Simulation summary

K$_{2}$IrTaO$_{6}$ (Fm$\bar{3}$m) by r²SCAN -> rigidity modulus 124 GPa, Young's modulus E 309 GPa
ScPtSn (P$\bar{6}$2c), (10$\bar{1}$0) face, Sc termination above Sc and 2 Pt by r²SCAN -> surface energy σ 1.43 J/m2